Calculated properties

| Crystal | Symmetry | Functional | Highest magnetic moment on any atom [μ_B] | μ_0M_s [T] | Absolute value of the spin polarization at EF [%] | E(lowest non-FM order) − E(FM) [meV per magnetic atom] |
|---|---|---|---|---|---|---|
| VCrB3 | Cmcm | r2SCAN | 1.67 | 0.00 | 0.00 | -19 |